r²SCAN predicts that TaS2 (space group P63mc) has a least plasma energy over polarisations of 0.54 eV, a ratio of the second-greatest to the greatest of the three principal plasma energies of 1, a share of sunlight that a flat surface absorbs of 70 %, a transmittance of daylight through a film 10 nm thick of 72 %, a plasmonic quality −ε1/ε2 at 633 nm of 0.00 and a reflectance at 633 nm of 22 %.
PBEsol predicts that hexagonal LiMg6Ga3 (space group P63mc) (wavelength: 300, thickness: 10) has a least plasma energy over polarisations of 3.92 eV, a ratio of the second-greatest to the greatest of the three principal plasma energies of 1, a reflectance at 300 nm of 79 %, a plasmonic quality −ε1/ε2 at 300 nm of 2.52, a lightness L* of 91 and a redness a* of 0.00.
r²SCAN gives tetragonal Mg3TiO3N (space group P4/mmm) a least plasma energy over polarisations of 0.07 eV, a ratio of the second-greatest to the greatest of the three principal plasma energies of 1, a share of sunlight that a flat surface absorbs of 60 %, a plasmonic quality −ε1/ε2 at 555 nm of 0.00 and a reflectance at 555 nm of 6 %.
r²SCAN predicts that tetragonal Ho2Fe3Si5 (space group P4/mnc) (wavelength: 250, thickness: 10) has a least plasma energy over polarisations of 0.97 eV, a ratio of the second-greatest to the greatest of the three principal plasma energies of 0.57, a reflectance at 250 nm of 43 %, a plasmonic quality −ε1/ε2 at 250 nm of 0.00, a lightness L* of 76 and a redness a* of 1.
r²SCAN predicts that orthorhombic AuZn2 (space group Pnma) (wavelength: 633, thickness: 10) has a least plasma energy over polarisations of 6.79 eV, a ratio of the second-greatest to the greatest of the three principal plasma energies of 0.90, a reflectance at 633 nm of 72 %, a plasmonic quality −ε1/ε2 at 633 nm of 0.90, a lightness L* of 82 and a redness a* of 7.
r²SCAN predicts that B2 TiFe (wavelength: 633, thickness: 10) has a least plasma energy over polarisations of 3.70 eV, a ratio of the second-greatest to the greatest of the three principal plasma energies of 1, a reflectance at 633 nm of 59 %, a plasmonic quality −ε1/ε2 at 633 nm of 0.00, a lightness L* of 81 and a redness a* of 1.
r²SCAN predicts that hexagonal NaPt6Ge4 (space group P-6m2) (wavelength: 633, thickness: 10) has a least plasma energy over polarisations of 3.23 eV, a ratio of the second-greatest to the greatest of the three principal plasma energies of 0.81, a reflectance at 633 nm of 52 %, a plasmonic quality −ε1/ε2 at 633 nm of 0.00, a lightness L* of 74 and a redness a* of 5.
r²SCAN predicts that orthorhombic NiSbO4 (space group Cmmm) has a least plasma energy over polarisations of 1.14 eV, a ratio of the second-greatest to the greatest of the three principal plasma energies of 0.62, a share of sunlight that a flat surface absorbs of 71 %, a transmittance of daylight through a film 10 nm thick of 70 %, a plasmonic quality −ε1/ε2 at 633 nm of 0.00 and a reflectance at 633 nm of 18 %.